- tetragonal Ti3Si2 (P4/mbm): r2SCAN average interband dielectric loss factor ε″ over the 800–2500 nm band 29
- Pd8InGa2 (Immm): r2SCAN average interband dielectric loss factor ε″ over the 800–2500 nm band 35
- hexagonal NiBaSbH2 (P63/mmc): r2SCAN average interband dielectric loss factor ε″ over the 800–2500 nm band 14
- orthorhombic Al5CuCoLa (Imm2): r2SCAN average interband dielectric loss factor ε″ over the 800–2500 nm band 31
- tetragonal Sn4In4Ag (I-42m): r2SCAN average interband dielectric loss factor ε″ over the 800–2500 nm band 62